DFT results

Mo2 Nb1 Re1 S8 (#6) by PBE+D3(BJ) => unit cell volume (Z = 1) 208.3 Å³
C4H4GaI3N2 (#2) by r²SCAN+rVV10 => unit cell volume 535.9 Å³, number of formula units Z 2
GeBi3SbS7 (P3m1) by r²SCAN+rVV10 => conventional cell volume 296.1 Å³, number of formula units Z 1
Cd1 K1 Na1 S2 Se2 Si1 (#1) by r²SCAN+D3(BJ) => unit cell volume 194.0 Å³, number of formula units Z 1
TaCu5 (P4/mmm) by EAM (force field) => unit cell volume (6 atoms) 76.21 Å³, volume per atom 12.70 Å³
Hf3 Ni4 (#139) by BEEF-vdW => unit cell volume (Z = 2) 217.4 Å³
Al5 Pt1 Ti4 (#83) by EAM (force field) (remark: doubtful: it relaxed to a cell whose proportions differ from the given one's by over 8%) => conventional cell volume (10 atoms) 172.3 Å³
Al1 B3 N2 P2 (#156) by PET-OMat-S (machine-learned potential) => cell volume (Z = 1) 81.99 Å³
YAgS2O8 (Amm2) by MACE-MPA-0 (machine-learned potential) => volume of the unit cell (Z = 2) 317.7 Å³
Ti6AlSi (P-6m2) by PET-OMat-S (machine-learned potential) => unit cell volume (Z = 1) 129.1 Å³
C13H10N4S5 (#5) by rVV10 => unit cell volume (Z = 2) 784.7 Å³
ordered HfCoSi0.5Ge1.5 (#38) by r²SCAN => unit cell volume 244.8 Å³, number of atoms in the cell 16, volume per atom 15.30 Å³